Simulation summary

SrYRh2In4 (space group Amm2)
functional: DFT (r2SCAN)
calculated band gap: 0.00 eV

TaAu3Zn2 (space group P4/mmm)
functional: MACE-MPA-0 (machine-learned potential)
Voigt–Reuss–Hill shear modulus: 34.68 GPa
VRH Young's modulus: 95.84 GPa
elastic modulus C11: 165.5 GPa
elastic modulus C12: 113.3 GPa
elastic modulus C13: 125.5 GPa
elastic modulus C33: 155.3 GPa

Ca3PdIn3Si2 (space group P-62m)
functional: DFT (r2SCAN)
N_3d(E_F) of Ca in states/(eV·Ca atom): 0.20
N_4d(E_F) of Pd in states/(eV·Pd atom): 0.060
N_5s(E_F) of In in states/(eV·In atom): 0.048
N_5p(E_F) of In in states/(eV·In atom): 0.28
N_3p(E_F) of Si in states/(eV·Si atom): 0.27

TaNb2Sn (space group Ama2)
functional: DFT (r2SCAN)
compression modulus: 178 GPa

Zn3InGaO6 (space group R3m), Mg on Ga's site
functional: r2SCAN with HSE06 band edges
remark: further charges may be stable
zero-phonon line (ZPL) for electron capture at q = 0: 2.28 eV
relaxation energy E_rel (electron capture, initial charge 0): 1.02 eV
average phonon energy ⟨ħω⟩ for electron trapping at a defect of charge 0: 43 meV
S (Huang–Rhys, lower bound) for e⁻ capture at q = 0: 23.6
classical barrier for electron capture by multiphonon emission at a center of charge 0: 0.39 eV
emission peak energy for radiative electron capture in charge state 0: 1.26 eV

K3TlBr4 (space group I4/mmm)
functional: r2SCAN+rVV10
m_h (∥ ab): 0.37 m₀

SrPtTeO6 (space group P312), -4.5% equibiaxial strain in (0001), other strain components zero
functional: MACE-MPA-0 (machine-learned potential)
elastic strain energy: 59.12 meV/atom
average in-plane stress (tensile positive): -16.13 GPa

MgAl (space group I41/a)
functional: DFT (r2SCAN)
interband imaginary permittivity ε″ at 0.5 eV: 97
interband imaginary permittivity ε″ at 0.75 eV: 62
interband imaginary permittivity ε″ at 1 eV: 52
interband imaginary permittivity ε″ at 1.25 eV: 55
interband imaginary permittivity ε″ at 1.5 eV: 59
interband imaginary permittivity ε″ at 2 eV: 39

Sr2Cr3As2O2 (space group I4/mmm), (1 1 8)-oriented surface, terminated by a half-occupied layer of Cr over Sr
functional: DFT (r2SCAN)
work function Φ: 3.21 eV

Zn2SnGeAs4 (space group I-4)
functional: r2SCAN shifted to the HSE06 gap
calculated offset of the absorption onset above the band gap: 0.06 eV
optical absorption edge at 10 μm⁻¹ (direct transitions only): 2.04 eV
589 nm absorption coefficient due to k-conserving transitions: 13 per μm
ideal solar cell efficiency for a 0.5 μm thick absorber with direct absorption only: 26.7 %

V3B4 (space group P-4m2)
functional: DFT (r2SCAN)
calculated band gap: 0.00 eV

Hf2ZrNbWC5 (space group P63mc), dilute solid solution of copper
functional: DFT (r2SCAN)
dissolution energy of copper: 2.98 eV
enthalpy of dissolution per Cu atom at saturation: 2.98 eV
lattice volume change per dissolved copper atom: 10.1 Å^3
ΔH_sol(saturation) − ΔH_sol(elemental reference): 0.00 eV

Sr2ZrSnO6 (space group P21/c), evaluated at temperature T = 600 K
functional: DFT (r2SCAN)
lattice thermal conductivity κ_L: 2.5 W/mK
κ_L (isotopically pure): 2.5 W/mK
lattice contribution to the thermal conductivity with 100 nm grains: 2.1 W/mK
lattice thermal diffusivity: 0.86 mm²/s
isochoric volumetric heat capacity: 2.87 MJ/(m³ K)
heat-capacity-weighted phonon–phonon linewidth in per cent of frequency: 5.7

LaBiO2Te (space group I4mm)
functional: DFT-PBEsol
remark: without LO-TO splitting
highest-frequency Γ mode without LO–TO splitting: 410 cm^-1

Mo2TeSe2S (space group P3m1), conduction-band electrons
functional: r2SCAN+SOC
remark: The undoped crystal's own electrons and holes change the coefficient by 10 μV/K or more up to 10²⁰ per cm³ at 300 K, up to 10²⁰ at 600 K and up to 10²⁰ at 900 K, and the second set's often at heavier doping and lower temperature too. Those values, of which some even have their sign reversed, hang on the overlap, and on giving electrons and holes the same relaxation time. r2SCAN can close a real gap. HSE06 gives these bands no gap
Seebeck coefficient α for a doping density of 1e+18/cm³ at 300 K: 24 μV/K
Seebeck coefficient α for a doping density of 1e+20/cm³ at 300 K: -30 μV/K

copper monochloride-IV
functional: r2SCAN+SOC
remark: The undoped crystal's own electrons and holes change the coefficient by 10 μV/K or more up to 10¹⁸ per cm³ at 600 K and up to 10¹⁹ at 900 K, and the second set's often at heavier doping and lower temperature too. Those values, of which some even have their sign reversed, hang on the gap, and on giving electrons and holes the same relaxation time. r2SCAN usually makes a gap too narrow. HSE06 gives these bands a gap of 2.13 eV
undoped thermopower S at 600 K with relaxation time inversely proportional to the DOS: -641 μV/K
undoped thermopower S at 900 K with relaxation time inversely proportional to the DOS: -409 μV/K

AgMnSnS4 (space group Imma)
functional: DFT (r2SCAN)
remark: may be too low, without LO-TO splitting
phonon cut-off frequency ν_max: 361 cm^-1

Sc6Pd5Pt (space group Immm)
functional: DFT (r2SCAN)
width of the hyperbolic frequency range: 0.00 eV
mean ε2 over 800–2500 nm (interband only, no Drude term): 12

Ag5SF4 (space group I4/m)
functional: DFT (r2SCAN)
elastic constant C11: 106 GPa
elastic constant C12: 60.9 GPa
elastic constant C13: 59.6 GPa
elastic constant C33: 110 GPa
elastic constant C44: 2.6 GPa
elastic constant C66: 3.8 GPa

Ba3SrNi2 (space group C2/m)
functional: r2SCAN+rVV10
density of states at the Fermi energy: 0.66 per eV per atom

SrAgCu (space group I-4m2), Pt substituting for Cu, 1 in 10
functional: MACE-MPA-0 (machine-learned potential)
ΔE_sub: -1.20 eV

TaNiPd2 (space group Pmmn)
functional: DFT (r2SCAN)
electric field gradient (EFG) V_zz at tantalum nuclei: 12.3 ×10²¹ V/m²
η of the EFG at Ta: 0.26
size of the Ta NMR quadrupolar coupling C_Q: 942 MHz
highest NQR transition frequency for Ta: 200 MHz
electric field gradient (EFG) V_zz at nickel nuclei: 5.80 ×10²¹ V/m²
η of the EFG at Ni: 0.50

MgCd2HgSe4 (space group I-42m)
functional: hybrid DFT (HSE06)
wavenumber of the lowest-lying optical phonon at the Brillouin zone centre (negative if imaginary): 38.24 cm^-1

orthorhombic SnS(100) on top of tetragonal Ga2AsP(100) [zincblende (110)]
functional: r2SCAN+rVV10 with HSE06 band edges
conduction band offset E_c(SnS) − E_c(Ga2AsP): -0.63 eV

Mg2Sn2AsP3 (space group C2), electrons
functional: r2SCAN+SOC
Seebeck coefficient α for a doping density of 1e+18/cm³ at 900 K: -578 μV/K
Seebeck coefficient α for a doping density of 1e+19/cm³ at 900 K: -392 μV/K
Seebeck coefficient α for a doping density of 1e+20/cm³ at 900 K: -260 μV/K
Seebeck coefficient α for a doping density of 1e+21/cm³ at 900 K: -152 μV/K

MgZn7Se8 (space group F-43m), Li_Zn center, 4b site (0.5, 0.5, 0.5)
functional: hybrid DFT (HSE06)
trap level E_t − E_v (0/+): 0.03 eV
trap depth E_c − E_t (0/+): 2.46 eV
trap level E_t − E_v (-/0): 0.13 eV
trap depth E_c − E_t (-/0): 2.36 eV

FeB-type ZrGe(110)/cubic ZnSe(110) contact
functional: r2SCAN+rVV10 with HSE06 band edges
remark: this method failed a lab check: a barrier's change between two metals on one substrate
E_c − E_F at the interface: 1.09 eV
E_F − E_v at the interface: 1.25 eV

NaSrFeF6 (space group P212121)
functional: r2SCAN+U
rms vibrational amplitude of sodium along a single axis at T = 298 K: 0.123 angstrom
rms vibrational amplitude of strontium along a single axis at T = 298 K: 0.109 angstrom
rms vibrational amplitude of iron along a single axis at T = 298 K: 0.105 angstrom
rms vibrational amplitude of fluorine along a single axis at T = 298 K: 0.148 angstrom

Nb3SnC (space group Cmcm)
functional: DFT-PBEsol
volume: 15.9 Å^3/atom

copper silver sulfide (space group Pnma), conduction-band electrons
functional: r2SCAN+SOC
remark: The undoped crystal's own electrons and holes change the coefficient by 10 μV/K or more up to 10¹⁸ per cm³ at 600 K and up to 10¹⁹ at 900 K, and the second set's often at heavier doping and lower temperature too. Those values hang on the gap, and on giving electrons and holes the same relaxation time. r2SCAN usually makes a gap too narrow
Seebeck coefficient α for a doping density of 1e+18/cm³ at 600 K: -613 μV/K
Seebeck coefficient α for a doping density of 1e+19/cm³ at 600 K: -489 μV/K
Seebeck coefficient α for a doping density of 1e+20/cm³ at 600 K: -298 μV/K
Seebeck coefficient α for a doping density of 1e+21/cm³ at 600 K: -125 μV/K

SrMoF6 (space group I4/m), (110) surface, 13.0 Å film
functional: BEEF-vdW
spin polarization P close to the Fermi level: 39.63 %
maximum spin magnetic moment on a single atom: 1.685 μB

Au3Zn (space group Cmce), Au and Zn on each other's sites, charge: 0
functional: DFT (r2SCAN)
close anti-site pair energy: 0.38 eV